Computed values

PBEsol run on cubic Ni3Sb in Pm-3m, no. 221 finished: volume of the conventional unit cell = 49.88 Å³, number of formula units Z = 1
r2SCAN run on tetragonal SrCaF4 in I4_1/amd, no. 141 finished: volume of the conventional unit cell = 354.7 Å³, number of formula units Z = 4, volume per atom = 14.78 Å³
r2SCAN+rVV10 run on triclinic C9H12CuN2O7 in P-1, no. 2 finished: volume of the conventional unit cell (Z = 2) = 569.2 Å³
PET-OMat-S (machine-learned potential) run on monoclinic SbNO in Cc, no. 9 finished: volume of the conventional unit cell (Z = 4) = 251.4 Å³
r2SCAN run on tetragonal NiCu3Al4 in P4/mmm, no. 123 finished: volume of the conventional unit cell (Z = 1) = 100.6 Å³
PET-OMat-S (machine-learned potential) run on cubic LaPt3 in Pm-3m, no. 221 finished: volume of the conventional unit cell (4 atoms) = 75.91 Å³
rVV10 run on monoclinic ZrICl in Cm, no. 8 finished: volume of the conventional unit cell (Z = 4) = 347.3 Å³, volume per atom = 28.94 Å³
HSE06 run on CrVO4-type InPO4 in Cmcm, no. 63 finished: volume of the conventional unit cell = 294.2 Å³, number of atoms in the cell = 24
r2SCAN run on AgTe2F11 in Ima2 finished: volume of the conventional unit cell = 953.7 Å³, number of atoms in the cell = 56
HSE06 run on monoclinic Cd4MgZnSe5Te in Cm, no. 8 finished: volume of the conventional unit cell (24 atoms) = 686.6 Å³
PBEsol run on orthorhombic Co3Pd in Imm2, no. 44 finished: volume of the conventional unit cell = 92.49 Å³, number of atoms in the cell = 8
PBEsol run on rhombohedral In2O3 finished: volume of the conventional unit cell (hexagonal axes) = 382.5 Å³, number of formula units Z = 6
PBE run on Ag2HN in R3m finished: volume of the conventional unit cell (hexagonal axes, 12 atoms) = 165.6 Å³
r2SCAN run on tetragonal PtNi2Cu2Al5 in P4mm, no. 99 finished: volume of the conventional unit cell (10 atoms) = 127.4 Å³
r2SCAN run on cubic Ba2La2As3 in I2_13, no. 199 finished: volume of the conventional unit cell (28 atoms) = 873.6 Å³
MACE-MPA-0 (machine-learned potential) run on tetragonal WCrN in P4/nmm, no. 129 finished: volume of the conventional unit cell (6 atoms) = 65.57 Å³
EAM (force field) run on FePd3Cu in Cmcm finished: volume of the conventional unit cell (Z = 4) = 273.5 Å³
OFR2 run on ZrPdGa in P63/mmc finished: volume of the conventional unit cell (Z = 2) = 99.87 Å³
r2SCAN run on CrPd9Au2 in I4/mmm finished: volume of the conventional unit cell = 736.5 Å³, number of atoms in the cell = 48
HSE06 run on Ti5Ag3 in P4/mmm (remark: doubtful) finished: volume of the conventional unit cell (Z = 1) = 137.7 Å³
r2SCAN run on Ba3Si2B6O16 in P-1 finished: volume of the conventional unit cell (27 atoms) = 310.2 Å³, volume per atom = 11.49 Å³
r2SCAN+D3(BJ)-ATM+SOC run on rhombohedral LiAg in R-3m, no. 166 finished: volume of the conventional unit cell (hexagonal axes, 6 atoms) = 95.07 Å³
MEAM (force field) run on NiTi in Pnma finished: volume of the conventional unit cell = 105.6 Å³, number of atoms in the cell = 8, volume per atom = 13.20 Å³
PBEsol run on hexagonal ScTiSnN in P6_3mc, no. 186 finished: volume of the conventional unit cell (Z = 2) = 121.4 Å³, volume per atom = 15.17 Å³